{"formula": "cubic PrHg(110) deposited on orthorhombic Cr3C2(001)", "xc": "r2SCAN+rVV10", "work of separation per unit area [J/m²]": 3.11, "smallest cross-interface atomic separation [angstrom]": 2.65, "V_CPD [eV]": -1.31}
{"formula": "hexagonal YCo5(10-10) deposited on hexagonal Ni3N(11-21)", "xc": "r2SCAN+rVV10", "work of separation per unit area [J/m²]": 3.87, "smallest cross-interface atomic separation [angstrom]": 1.99, "V_CPD [eV]": -0.196}